{"formula": "CeVOTe2", "sg": "C2/m, No. 12", "xc": "r²SCAN", "elastic tensor component C46 [GPa]": 13.8}